{"formula": "Ca₄TaNbN₆", "sg": "C2", "xc": "PBEsol", "volume of the unit cell (24 atoms) [Å³]": 361.4, "volume per atom [Å³]": 15.06}
{"formula": "Ti₈Co₃Cu₅", "sg": "P4mm", "xc": "r²SCAN", "volume of the unit cell (Z = 1) [Å³]": 222.6}
{"formula": "V₃Mo₂Pd", "sg": "P4/mmm", "xc": "r²SCAN", "volume of the unit cell (Z = 1) [Å³]": 86.05, "volume per atom [Å³]": 14.34}
{"formula": "Ni₇Si", "sg": "Fm-3m", "xc": "PBEsol", "volume of the unit cell (32 atoms) [Å³]": 331.9, "volume per atom [Å³]": 10.37}